Calculated properties

## monoclinic CeCuTeS (space group P21/c)
r2SCAN results
magnetic moment on the cerium atom: 1.00 μ_B

## orthorhombic Sr2YCu2MnO7 (space group Ima2)
r2SCAN+U results
magnetic moment on the manganese atom: 3.22 μ_B

## K4CaPu3O8 (space group R-3m)
r2SCAN results
magnetic moment on the plutonium atom: 4.14 μ_B

## monoclinic Na2Cu(CO3)(SO4) (space group P21/m)
r2SCAN results
magnetic moment on the copper atom: 0.63 μ_B

## Fe2Ni5Pd2 (space group C2/m)
r2SCAN results
magnetic moment on the iron atom: 3.21 μ_B
magnetic moment on the palladium atom: 0.28 μ_B

## Sc5Co4In (space group P4/mmm)
r2SCAN results
magnetic moment on the indium atom: 0.04 μ_B

## tetragonal NpNiSi3 (space group I4mm)
r2SCAN results
magnetic moment on the neptunium atom: 3.59 μ_B
magnetic moment on the nickel atom: 0.06 μ_B

## triclinic CsMnP6O18 (space group P-1)
r2SCAN+U results
magnetic moment on the manganese atom: 2.60 μ_B

## monoclinic MnIn2AlSe6 (space group C2/c)
r2SCAN+rVV10 results
magnetic moment on the manganese atom: 3.90 μ_B

## cubic TaCo4Pd (space group F-43m)
r2SCAN results
magnetic moment on the tantalum atom: -0.44 μ_B
magnetic moment on the cobalt atom: 1.83 μ_B

## orthorhombic Hf2VFeAl2 (space group Amm2)
r2SCAN results
magnetic moment on the vanadium atom: 1.08 μ_B

## hexagonal CrCoIr6 (space group P-6m2)
r2SCAN results
magnetic moment on the chromium atom: -2.08 μ_B
magnetic moment on the cobalt atom: 2.18 μ_B

## orthorhombic GdUTe6 (space group Amm2)
r2SCAN+rVV10 results
magnetic moment on the uranium atom: 2.56 μ_B

## ZrMnAu4 (space group P4/mmm)
r2SCAN results
magnetic moment on the zirconium atom: -0.24 μ_B
magnetic moment on the manganese atom: 4.24 μ_B

## cubic EuCrF6 (space group Fm-3m)
r2SCAN+U results
magnetic moment on the europium atom: 5.91 μ_B
magnetic moment on the chromium atom: 2.37 μ_B

## BaYCoMnO5 (space group Cm)
r2SCAN+U results
magnetic moment on the cobalt atom: -2.33 μ_B
magnetic moment on the manganese atom: 3.52 μ_B

## Hf4VIr3 (space group I4/mmm)
r2SCAN results
magnetic moment on the hafnium atom: -0.06 μ_B
magnetic moment on the vanadium atom: 1.25 μ_B

## orthorhombic MoCoNi6 (space group Amm2)
r2SCAN results
magnetic moment on the molybdenum atom: -0.22 μ_B
magnetic moment on the cobalt atom: 1.65 μ_B

## monoclinic Cs3TlPu2Cl9 (space group C2/m)
r2SCAN+rVV10 results
magnetic moment on the plutonium atom: 5.05 μ_B

## orthorhombic Ba2ReO3N (space group Cmcm)
r2SCAN results
magnetic moment on the rhenium atom: 0.22 μ_B
magnetic moment on the nitrogen atom: -0.04 μ_B

## Cs3UI6 (space group P42/m)
r2SCAN+U results
magnetic moment on the uranium atom: 2.86 μ_B

## rhombohedral NiIr3 (space group R-3m)
r2SCAN results
magnetic moment on the nickel atom: 0.67 μ_B

## Rb3Tl2PuO6 (space group C2/m)
r2SCAN results
magnetic moment on the plutonium atom: 1.15 μ_B

## UNTe (space group P4/nmm)
r2SCAN results
magnetic moment on the uranium atom: 1.13 μ_B
magnetic moment on the nitrogen atom: -0.14 μ_B
magnetic moment on the tellurium atom: -0.23 μ_B

## CeMn2GaO6 (space group R3)
r2SCAN+U results
magnetic moment on the cerium atom: 0.81 μ_B

## triclinic Bi25FeO39 (space group P1)
r2SCAN+U results
magnetic moment on the iron atom: 3.76 μ_B

## rhombohedral Hf3ZrNb8 (space group R3m)
r2SCAN results
magnetic moment on the zirconium atom: 0.15 μ_B

## rhombohedral TaVF6 (space group R-3m)
r2SCAN+U results
magnetic moment on the tantalum atom: -0.37 μ_B
magnetic moment on the vanadium atom: 2.25 μ_B

## monoclinic Lu3U2O10 (space group C2/m)
r2SCAN+U results
magnetic moment on the uranium atom: 0.53 μ_B

## rhombohedral YScSbSe (space group R3m)
r2SCAN+rVV10 results
magnetic moment on the yttrium atom: 0.17 μ_B
magnetic moment on the scandium atom: 0.08 μ_B

## C10H10CuN4O6 (space group P21/c)
r2SCAN+rVV10 results
magnetic moment on the copper atom: 0.67 μ_B

## monoclinic Na2SrMnBr8 (space group P2/m)
r2SCAN+U+rVV10 results
magnetic moment on the manganese atom: 3.66 μ_B